DFT results

With r²SCAN with HSE06 band edges, we obtain for a selenium-on-zinc antisite defect in ordered ZnSe₀.₅S₀.₅ (P4̄m2) (defect formation energy minimized over growth conditions) an E_form (EF at midgap) of 1.96 eV.
Calculations on Pb on Bi's site in Bi2GeO5 (Cmc21) (in the growth that favours it most) with r²SCAN with HSE06 band edges (remark: further charges may be stable) yield an E_form (EF at midgap) of 0.44 eV.
Calculations on Be on Ge's site in BeCdGe2P4 (I-4) (site 2b at 0 0 0.5, in the growth that favours it most) with r²SCAN with HSE06 band edges (remark: further charges may be stable) yield an E_form (EF at midgap) of 0.96 eV.
Calculations on a carbon dopant on a silicon site in Mg₂Si (Fm3̄m) (defect formation energy minimized over growth conditions) with r²SCAN with HSE06 band edges yield an E_form (EF at midgap) of 1.66 eV.